First-principles data

According to r²SCAN, the tetragonal Y₂Zn₇Al(112) surface (No. 99) (remark: on the ZnAl side of (112), next to Y and Zn) has an EFS(NH₃ dissociation, adjacent fragments, r²SCAN) of -1.52 eV.